Simulation summary

AsGa<sub>6</sub>P<sub>3</sub>Sb<sub>2</sub> in #8; DFT (LDA); unit-cell volume: 541.5 Å³; number of formula units Z: 2
ceria (CeO2) in Fm-3m; DFT-PBEsol; unit-cell volume: 157.3 Å³; number of atoms in the cell: 12; volume per atom: 13.11 Å³
LiPd in #187; DFT-r2SCAN; unit-cell volume: 27.44 Å³; number of formula units Z: 1
CPbSeSn in #156; rev-vdW-DF2; unit-cell volume: 100.6 Å³; number of formula units Z: 1
Fe<sub>2</sub>MnTe<sub>3</sub> in #11; r2SCAN+rVV10; unit-cell volume: 296.9 Å³; number of formula units Z: 2; volume per atom: 24.74 Å³
Al<sub>2</sub>AsP in #115; GFN1-xTB (tight binding); unit-cell volume: 171.9 Å³; number of formula units Z: 2; volume per atom: 21.49 Å³
Cu<sub>3</sub>LaNiSc in #156; DFT-r2SCAN; unit-cell volume (Z = 1): 106.2 Å³
Sr2ScO3Cl in P4/nmm; DFT-r2SCAN; unit-cell volume (Z = 2): 236.4 Å³
Cu<sub>3</sub>In<sub>2</sub>Ni<sub>3</sub> in #47; DFT-r2SCAN; unit-cell volume (8 atoms): 105.0 Å³
rhombohedral N<sub>3</sub>Na; DFT-r2SCAN; unit-cell volume (hexagonal axes, 12 atoms): 171.2 Å³
CrFe<sub>2</sub>O<sub>6</sub>V in #146; DFT-r2SCAN; unit-cell volume (hexagonal axes, Z = 3): 297.9 Å³
S<sub>3</sub>TeW<sub>2</sub> in #26; CHGNet 0.3.0+D3(BJ) (machine-learned potential); unit-cell volume: 227.2 Å³; number of formula units Z: 2
KYTe2 in R-3m; r2SCAN+rVV10; unit-cell volume (hexagonal axes, 12 atoms): 420.5 Å³
β-GaSe in #194; vdW-DF-cx; unit-cell volume: 195.1 Å³; number of atoms in the cell: 8
GeF2 in P212121; r2SCAN+rVV10; unit-cell volume (Z = 4): 183.0 Å³
As<sub>4</sub>SnTe<sub>7</sub> in #164; r2SCAN+rVV10; unit-cell volume (Z = 1): 343.4 Å³